Calculated properties

According to DFT-r2SCAN, rhombohedral BiInO₃ (space group R3c, No. 161) has a largest longitudinal component of the piezoelectric stress tensor in any direction of 4.17 C/m2, a maximum longitudinal piezoelectric coefficient d33* of 103 pC/N, a maximum shear piezoelectric charge constant of 195 pC/N, a magnitude of the hydrostatic piezoelectric strain constant of 28.0 pC/N, a piezoelectric voltage constant g33 maximized over crystal orientation of 142 mV m/N and a highest electromechanical coupling constant K² (thickness mode) of 36.6 %.

At the DFT-r2SCAN level, triclinic BaGeB₂S₆ (space group P1, No. 1) shows a largest longitudinal component of the piezoelectric stress tensor in any direction of 0.55 C/m2, a maximum longitudinal piezoelectric coefficient d33* of 12.9 pC/N, a maximum shear piezoelectric charge constant of 25.7 pC/N, a magnitude of the hydrostatic piezoelectric strain constant of 4.5 pC/N, a piezoelectric voltage constant g33 maximized over crystal orientation of 135 mV m/N and a highest electromechanical coupling constant K² (thickness mode) of 3.0 %.

At the r²SCAN+rVV10 and r²SCAN level, cubic ordered Mg₀.₂₅Hg₀.₇₅S (space group P4̄3m, No. 215) shows a largest longitudinal component of the piezoelectric stress tensor in any direction of 0.78 C/m2, a maximum longitudinal piezoelectric coefficient d33* of 18.1 pC/N, a maximum shear piezoelectric charge constant of 31.4 pC/N, a magnitude of the hydrostatic piezoelectric strain constant of 0.0 pC/N, a piezoelectric voltage constant g33 maximized over crystal orientation of 107 mV m/N and a highest electromechanical coupling constant K² (thickness mode) of 4.4 %.

At the r²SCAN+U and HSE06 level, tetragonal AlVSbO₆ (space group P4₂nm, No. 102) shows a largest longitudinal component of the piezoelectric stress tensor in any direction of 0.27 C/m2, a maximum longitudinal piezoelectric coefficient d33* of 0.7 pC/N, a maximum shear piezoelectric charge constant of 1.3 pC/N, a magnitude of the hydrostatic piezoelectric strain constant of 0.3 pC/N, a piezoelectric voltage constant g33 maximized over crystal orientation of 4.9 mV m/N and a highest electromechanical coupling constant K² (thickness mode) of 0.1 %.

According to r²SCAN+rVV10 and r²SCAN, Cs2Hg3I8 (space group Cm) has a largest longitudinal component of the piezoelectric stress tensor in any direction of 0.28 C/m2, a maximum shear piezoelectric charge constant of 19.1 pC/N, a maximum clamped-film piezoelectric constant e31,f of 0.18 C/m2 and an energy-harvesting figure of merit FOM_max of 0.38 GPa.

According to DFT-r2SCAN, monoclinic BaNb₂N₄ (space group Cc, No. 9) has a largest longitudinal component of the piezoelectric stress tensor in any direction of 1.02 C/m2, a piezoelectric voltage constant g33 maximized over crystal orientation of 318 mV m/N, a highest electromechanical coupling constant K² (thickness mode) of 12.8 %, a maximum squared thickness-shear coupling factor of 27.2 %, a maximum clamped-film piezoelectric constant e31,f of 1.45 C/m2 and an energy-harvesting figure of merit FOM_max of 12.8 GPa.

According to r²SCAN+U and HSE06, rhombohedral NiMnCr₂O₆ (space group R3, No. 146) has a largest longitudinal component of the piezoelectric stress tensor in any direction of 0.31 C/m2, a maximum longitudinal piezoelectric coefficient d33* of 1.3 pC/N, a maximum shear piezoelectric charge constant of 2.5 pC/N, a magnitude of the hydrostatic piezoelectric strain constant of 0.1 pC/N, a piezoelectric voltage constant g33 maximized over crystal orientation of 12.8 mV m/N and a highest electromechanical coupling constant K² (thickness mode) of 0.2 %.

At the r²SCAN+rVV10 and r²SCAN level, TmAgTe2 (space group P-421m) shows a largest longitudinal component of the piezoelectric stress tensor in any direction of 0.29 C/m2, a maximum longitudinal piezoelectric coefficient d33* of 3.9 pC/N, a maximum shear piezoelectric charge constant of 13.2 pC/N, a magnitude of the hydrostatic piezoelectric strain constant of 0.0 pC/N, a piezoelectric voltage constant g33 maximized over crystal orientation of 24.6 mV m/N and a highest electromechanical coupling constant K² (thickness mode) of 0.6 %.

According to r²SCAN+U and HSE06, triclinic MgV₅O₁₂ (space group P1, No. 1) has a largest longitudinal component of the piezoelectric stress tensor in any direction of 0.27 C/m2, a maximum longitudinal piezoelectric coefficient d33* of 3.2 pC/N, a maximum shear piezoelectric charge constant of 5.9 pC/N, a magnitude of the hydrostatic piezoelectric strain constant of 2.1 pC/N, a piezoelectric voltage constant g33 maximized over crystal orientation of 32.8 mV m/N and a highest electromechanical coupling constant K² (thickness mode) of 0.7 %.

At the DFT-r2SCAN level, tetragonal BeCdGe₂As₄ (space group I4̄, No. 82) shows a largest longitudinal component of the piezoelectric stress tensor in any direction of 0.13 C/m2, a maximum longitudinal piezoelectric coefficient d33* of 1.3 pC/N, a maximum shear piezoelectric charge constant of 3.6 pC/N, a magnitude of the hydrostatic piezoelectric strain constant of 0.0 pC/N, a piezoelectric voltage constant g33 maximized over crystal orientation of 10.0 mV m/N and a highest electromechanical coupling constant K² (thickness mode) of 0.1 %.

At the DFT-r2SCAN level, tetragonal SrCaCr₂O₈ (space group I4̄m2, No. 119) shows a largest longitudinal component of the piezoelectric stress tensor in any direction of 0.10 C/m2, a maximum longitudinal piezoelectric coefficient d33* of 1.6 pC/N, a maximum shear piezoelectric charge constant of 3.9 pC/N, a magnitude of the hydrostatic piezoelectric strain constant of 0.0 pC/N, a piezoelectric voltage constant g33 maximized over crystal orientation of 22.6 mV m/N and a highest electromechanical coupling constant K² (thickness mode) of 0.1 %.

At the DFT-r2SCAN level, LaAsS3 (space group Pna21) shows a largest longitudinal component of the piezoelectric stress tensor in any direction of 0.45 C/m2, a maximum longitudinal piezoelectric coefficient d33* of 13.2 pC/N, a maximum shear piezoelectric charge constant of 26.9 pC/N, a magnitude of the hydrostatic piezoelectric strain constant of 2.5 pC/N, a piezoelectric voltage constant g33 maximized over crystal orientation of 71.8 mV m/N and a highest electromechanical coupling constant K² (thickness mode) of 1.8 %.